Simulation summary

AgAlTeS (I-42d, #122), chemically disordered alloy / hybrid DFT (HSE06) / bandgap calculated with spin–orbit coupling (SOC) 1.92 eV
ZnMnF4 (C2/c, #15) / r2SCAN+U / slope of ln(magnetic moment) vs. ln(volume) 0.08 / B 63.1 GPa